Q: What does HSE06+BSE give for vacancy-ordered double perovskite Cs2HfBr6 (Fm-3m) (started as Fm-3m)?
A: The EB of the lowest-lying direct exciton is 1.425 eV, the spectral position of the lowest-energy bright exciton is 3.404 eV and the real part of the complex refractive index at 589 nm with excitonic effects is 2.049.

Q: What does HSE06 give for cesium copper zirconium selenide (Cs2Cu2ZrSe4) (C222, No. 21)?
A: The calculated smallest direct gap is 2.97 eV and the calculated band gap with SOC is 2.60 eV.

Task: estimate the MACE-MPA-0 (machine-learned potential) result for CuGdOSe (P4/nmm, No. 129) (uniaxial strain ∥ [100]: +2.25%).
Answer: ΔE vs. the undeformed cell 3.300 meV atom⁻¹ and uniaxial tensile stress (negative in compression) 2.709 GPa

Q: What does r2SCAN+rVV10 give for C12H15O2S4Sb (P-1, No. 2)?
A: The convex hull distance ΔE_hull is 185 meV atom⁻¹, the atomization energy per atom is 4.49 eV atom⁻¹, the ρ is 1.85 g cm⁻³ and the energy of formation including the spin-orbit interaction is -0.130 eV atom⁻¹.

Task: estimate the r2SCAN+rVV10 shifted to the HSE06 gap result for rubidium sodium plutonium sulfide (RbNaPuS3) (P2_1/m, No. 11).
Answer: calculated E_onset − Eg 0.06 eV, direct optical absorption coefficient α at λ = 589 nm 6.7 per μm and ideal PCE at 0.5 μm absorber thickness (direct transitions only) 28.4 %

Task: estimate the r2SCAN result for hafnium rhodium arsenide (HfRh2As2) (P-3m1, No. 164).
Answer: electronic DOS in a window of about ±0.4 eV centered on the Fermi energy 0.498 states/eV per atom

Q: What does HSE06 give for Al8C3N4 (R-3m, No. 166)?
A: The ρ is 3.11 g cm⁻³ and the decomposition energy ΔEd (compound minus competing phases) is 121 meV atom⁻¹.
As measured, it has a density of 3.05 g/cm³.

Task: estimate the r2SCAN with HSE06 band edges result for a silicon-on-magnesium antisite defect in bridgmanite (MgSiO3) (Pnma, No. 62) (remark: further charges may be stable).
Answer: emission FWHM at room temperature for hole capture in charge state +1 0.91 eV

Task: estimate the r2SCAN+rVV10 shifted to the HSE06 gap result for silver neptunium bromide (AgNpBr5) (C2/c, No. 15).
Answer: RI at 589 nm (vibration direction 51° from a) 2.09, refractive index along the b axis at 589 nm 2.18 and n (λ = 589 nm, E at 25° to c) 2.21

Q: What does r2SCAN give for calcium cadmium oxide (Ca3Cd2O5) (C2/m, No. 12)?
A: The formation enthalpy is -2.45 eV atom⁻¹.

Q: What does r2SCAN give for a neutral hafnium-on-rhodium antisite defect (site 2 of 3) in lanthanum hafnium rhodium germanide (La2HfRh4Ge3) (P-4m2, No. 115) (supercell size: 30 atoms, reference: pure elements)?
A: The ΔEf is 1.56 eV.

Q: What does HSE06 give for oxygen on the arsenic site in gallium aluminum arsenide (GaAl3As4) (P-43m, No. 215) (remark: further charges may be stable)?
A: The transition level (-/+) above Ev is 1.36 eV and the transition level (-/+) below Ec is 0.54 eV.

Q: What does r2SCAN give for uranium plutonium niobium nitride (U2Pu3NbN6) (C2/m, No. 12)?
A: The magnetization M is 1.08 μ_B/atom.

Task: estimate the WC result for indium on the silicon site in Sn2GeSi (P-6m2, No. 187) (site fraction 1/8).
Answer: electronic DOS in a window of about ±0.4 eV centered on the Fermi energy 0.123 states/eV per atom

Q: What does r2SCAN give for intermetallic Sc4TiNbIn6 (I4/mmm, No. 139)?
A: The ρ is 6.634 g cm⁻³, the average nearest-neighbor distance is 3.062 angstrom, the unit-cell parameter a is 4.377 angstrom, the unit-cell parameter c is 26.38 angstrom and the ⟨dNN⟩ (Nb site, 12-fold coordination) is 3.051 angstrom.

Task: estimate the r2SCAN result for barium silver copper fluoride (BaAg2CuF8) (I-4, No. 82).
Answer: second-order elastic constant C11 115 GPa, second-order elastic constant C12 48.9 GPa, second-order elastic constant C13 44.0 GPa, second-order elastic constant C33 71.1 GPa, second-order elastic constant C44 6.8 GPa and second-order elastic constant C66 8.9 GPa

Task: estimate the r2SCAN result for stannite-type ZnCu2GeSe4.
Answer: mean Bader effective charge QB of Cu 0.42 e, mean Bader effective charge QB of Zn 0.82 e, mean Bader effective charge QB of Ge 0.97 e and mean Bader effective charge QB of Se -0.66 e

Q: What does r2SCAN+rVV10 with HSE06 band edges give for a tellurium-on-zinc antisite defect in zinc beryllium telluride (Zn3BeTe4) (P-43m, No. 215)?
A: The double acceptor level (2-/-) above Ev is 1.49 eV and the double acceptor level (2-/-) below Ec is 1.29 eV.

Task: estimate the r2SCAN result for intermetallic Ba3Ir2Zn7 (I4/mmm, No. 139).
Answer: formation enthalpy -0.31 eV atom⁻¹

Q: What does r2SCAN+rVV10 give for cadmium selenide (110) (F-43m)/AlInAs2(112) (P-4m2) [zincblende (110)], fit 2 (remark: not checked against measurements)?
A: The valence band discontinuity ΔEv (positive if higher in CdSe) is -0.72 eV and the conduction band discontinuity ΔEc (positive if higher in CdSe) is -0.93 eV.

Task: estimate the r2SCAN result for intermetallic W2Ru (Cmmm, No. 65).
Answer: lowest ω_opt(Γ) (< 0 if imaginary) -42.11 1/cm

Task: estimate the r2SCAN+U result for VRu2O4F2 (Pmn2_1, No. 31) (remark: the magnetic order is undecided).
Answer: largest atomic magnetic moment 1.78 μ_B, Js 0.00 T, magnitude of the spin polarization at the Fermi level 0.00 % and E(lowest non-FM order) − E(FM) -3 meV per magnetic atom

Q: What does r2SCAN+rVV10 give for the 119Sn Mössbauer spectrum of actinium tin bromide (Ac2SnBr8) (C2/m, No. 12)?
A: The tin isomer shift referenced to SnO2 or CaSnO3 is 4.25 mm/s, the quadrupole splitting ΔEQ of Sn is -0.47 mm/s, the EFG tensor eigenvalue Vzz for Sn is 5.55 ×10²¹ V/m² and the EFG asymmetry (Sn) is 0.39.

Q: What does r2SCAN give for barium palladium copper germanide (Ba2Pd3CuGe4) (P-4m2, No. 115)?
A: The ρ is 7.54 g cm⁻³.

Q: What does r2SCAN give for Y3Mg4 (P63/m)?
A: The minimum Y–Mg interatomic distance is 3.27 angstrom.

Q: What does r2SCAN give for Hf4ZrC5 (I4/m)?
A: The second-order elastic constant C11 is 504 GPa, the second-order elastic constant C12 is 115 GPa, the second-order elastic constant C13 is 110 GPa, the second-order elastic constant C33 is 509 GPa, the second-order elastic constant C44 is 182 GPa and the second-order elastic constant C66 is 189 GPa.

Task: estimate the r2SCAN+rVV10 result for Sc5GeAs2 (Pnma).
Answer: incompressibility 91 GPa

Task: estimate the r2SCAN result for O substituting for N (5-fold site) in K2BC3N3 (Fdd2) (1 in 12).
Answer: ΔE_sub -0.70 eV

Task: estimate the r2SCAN+rVV10 result for cesium uranium neptunium selenide (Cs4UNp3Se8) (R-3m, No. 166).
Answer: plasma frequency ωp 0.27 eV, Fermi velocity vF (rms) 1.78 ×10⁵ m/s, ωp,min 0.17 eV, ωp,max 0.31 eV, ρλ product along the best axis 964 ×10⁻¹⁶ Ω m² and transport spin polarization 100 %

Task: estimate the r2SCAN result for ZrNbSi2 (P-6m2).
Answer: ρ 5.52 g cm⁻³, decomposition energy ΔEd (compound minus competing phases) 289 meV atom⁻¹, atomization energy per atom 5.94 eV atom⁻¹ and electronic DOS g(EF) 0.48 per eV per atom

Q: What does r2SCAN give for Np2H4S (R-3m)?
A: The sulfur 3p occupation number per atom is 4.4 and the occupied S 3p band center relative to the valence band maximum is -3.92 eV.

Q: What does r2SCAN+rVV10 shifted to the HSE06 gap give for Tl6SBr4 (P4/mnc, No. 128)?
A: The no(589 nm) is 2.74 and the refractive index at 589 nm for light polarized along c is 3.05.